Simulation summary

formula & symmetry & method & refractive index n (λ → ∞) & ε$_{∞}$ & optical constant n at 589 nm & optical birefringence (λ → ∞) & optical anisotropy Δn (589 nm) & threshold energy for direct absorption of 1 per micrometer [eV] \\
\hline
InSbS & C2/m, No. 12 & r2SCAN+rVV10 shifted to the HSE06 gap & 2.95 & 8.68 & 3.55 & 0.289 & 0.671 & 1.94 \\